Computed values

formula & symmetry & method & result \\
\hline
AgIn2Ga2 & Ibam, no. 72 & r²SCAN & volume of the conventional unit cell 442.0 Å³; number of formula units Z 4 \\
Mg2SSe & R-3m, no. 166 & PET-OMat-S (machine-learned potential) & unit cell volume (hexagonal axes) 232.0 Å³; number of formula units Z 3 \\
Co2Ni & P-3m1 & r²SCAN & unit-cell volume 31.86 Å³; number of formula units Z 1; volume per atom 10.62 Å³ \\
Al4TeSeS2 & P3m1 & PET-MAD-S 1.6+D3(BJ) (machine-learned potential) & volume of the conventional unit cell 198.4 Å³; number of formula units Z 1; volume per atom 24.80 Å³ \\
BaCuSn & P63/mmc, no. 194 & PBEsol & cell volume V 173.5 Å³; number of atoms in the cell 6 \\
C20H24 & R-3, no. 148 & r2SCAN+rVV10 & unit cell volume (hexagonal axes) 1151 Å³; number of formula units Z 3 \\
CdPbAs2 & Aem2 & PBEsol & volume of the conventional unit cell (32 atoms) 948.0 Å³ \\
Bi2Te3 & Fmm2 & r2SCAN+D3(BJ) & cell volume V (20 atoms) 717.3 Å³ \\
MnNiPdO6 & P312, no. 149 & rVV10 & unit cell volume (9 atoms) 97.55 Å³; volume per atom 10.84 Å³ \\
Cd2Mg2SSe3 & Cm, no. 8 & PET-OMAD-S (machine-learned potential) & cell volume 420.0 Å³; number of formula units Z 2 \\
AlBPSb & P3m1, no. 156 & HSE06 & volume of the unit cell (4 atoms) 77.32 Å³ \\
bismuth arsenide & R-3c, no. 167 & r2SCAN+rVV10 & conventional cell volume (hexagonal axes) 5100 Å³; number of formula units Z 84 \\
stannite Cu2CdSiTe4 & - & r2SCAN+rVV10 & unit-cell volume 440.8 Å³; number of formula units Z 2; volume per atom 27.55 Å³ \\
AgCuIn2S4 & I-42m, no. 121 & PBEsol+D3(BJ) & cell volume V 348.2 Å³; number of formula units Z 2 \\
V2Si4O13 & C2, no. 5 & r2SCAN+U & unit-cell volume (Z = 2) 560.1 Å³ \\
gallium orthoniobate & C2/m, no. 12 & r²SCAN & cell volume V 298.7 Å³; number of atoms in the cell 24 \\
ZrAgGa2 & P4/mmm, no. 123 & rSCAN & unit-cell volume (4 atoms) 69.66 Å³ \\
Cs2Cu2US4 & C2/m & r2SCAN+rVV10 & cell volume V (Z = 2) 443.2 Å³ \\
Mg5Zn3SSe7 & R3m, no. 160 & PET-OMat-S (machine-learned potential) & volume of the conventional unit cell (hexagonal axes) 1209 Å³; number of atoms in the cell 48; volume per atom 25.19 Å³ \\
Ca2PtAu & P4/mmm, no. 123 & HISS & unit cell volume (4 atoms) 91.34 Å³; volume per atom 22.83 Å³ \\
HfS2 & P63mc & LDA & unit cell volume (Z = 2) 127.0 Å³ \\
MnP-type PtGe & Pnma & PBE & unit cell volume (8 atoms) 135.7 Å³; volume per atom 16.97 Å³ \\
Ni6Si7Ge & Pm, no. 6 & PBEsol & cell volume 180.7 Å³; number of formula units Z 1 \\
Ti2TcBe & Fm-3m, no. 225 & r²SCAN & volume of the conventional unit cell (Z = 4) 224.6 Å³ \\